When AgK4Li3S8Ti2 [P1, No. 1] is calculated with r²SCAN, the conventional cell volume (18 atoms) is 440.2 Å³. When Rb2Ca2PAs [P4mm] is calculated with vdW-DF3-opt1, the unit cell volume is 195.5 Å³, the number of atoms in the cell is 6 and the volume per atom is 32.59 Å³. When the scandium tin bismuth telluride Sc4SnBiTe2 [P2/m, No. 10] is calculated with HSE, the volume of the unit cell is 206.5 Å³ and the number of atoms in the cell is 8. When the magnesium zirconium nitride MgZr3N4 [I4/mmm, No. 139] is calculated with N12, the volume of the conventional unit cell is 181.1 Å³ and the number of formula units Z is 2. We ran r²SCAN on intermetallic SrLa4Pt4 [I4/m, No. 87] and found that its volume of the unit cell (18 atoms) is 553.8 Å³ and its volume per atom is 30.77 Å³. When BaO6RuSrTi [F-43m, No. 216] is calculated with r²SCAN+D3(BJ), the conventional cell volume (40 atoms) is 491.7 Å³. When Ba [Im-3m, No. 229] is calculated with PBE+D4, the volume of the conventional unit cell is 125.5 Å³ and the number of atoms in the cell is 2. We ran SevenNet-0 (machine-learned potential) on β-BeO and found that its conventional cell volume (8 atoms) is 58.10 Å³. We ran HSE on intermetallic SrCa2Ga [P4/mmm, No. 123] and found that its unit cell volume is 147.4 Å³ and its number of formula units Z is 1. We ran rVV10 on Bi4ClI3S4 [P3m1, No. 156] and found that its conventional cell volume is 390.2 Å³, its number of formula units Z is 1 and its volume per atom is 32.52 Å³. We ran r²SCAN on intermetallic LuFe2Ga8 [I4/mmm, No. 139] and found that its cell volume (22 atoms) is 396.9 Å³ and its volume per atom is 18.04 Å³. We ran DFT-LDA on intermetallic TiNbAu [P-3m1, No. 164] and found that its conventional cell volume is 97.13 Å³ and its number of atoms in the cell is 6.